DFT results

formula; symmetry; theory; remark; result
L12 Pt3Ni; -; HSE; doubtful; "volume of the unit cell 57.56 Å³; number of atoms in the cell 4"
Ni8PdAuSn2; P-1; GGA-PBEsol; -; unit cell volume (12 atoms) 152.4 Å³
HfTa8; I4/mmm; r²SCAN; -; "cell volume (18 atoms) 332.3 Å³; volume per atom 18.46 Å³"
rocksalt SnSb; Fm-3m; PET-OMat-S (machine-learned potential); -; "unit cell volume 236.0 Å³; number of formula units Z 4; volume per atom 29.50 Å³"
KLaHfTiO6; F-43m; LAK; -; unit cell volume (Z = 4) 521.9 Å³
Lu2S2Te; Immm; r²SCAN; -; "unit-cell volume (Z = 2) 282.7 Å³; volume per atom 28.27 Å³"
NiAs-type TiTe; P63/mmc; r2SCAN+SOC; -; cell volume (4 atoms) 85.29 Å³
Mo2Pt3Ni; P-6m2; HSEsol; -; unit cell volume (6 atoms) 84.65 Å³
In5N2As3; R3m; PET-OMAD-S (machine-learned potential); -; unit cell volume (hexagonal axes, 30 atoms) 682.0 Å³
BaSrNiSbO6; F-43m; MACE-MPA-0 (machine-learned potential); -; "cell volume 535.5 Å³; number of formula units Z 4"
CoP2O6; P42/mnm; GGA-PBE; -; volume of the unit cell (18 atoms) 152.9 Å³
CaIrO3-type Al2O3; Cmcm; r²SCAN; -; "conventional cell volume 162.9 Å³; number of formula units Z 4; volume per atom 8.147 Å³"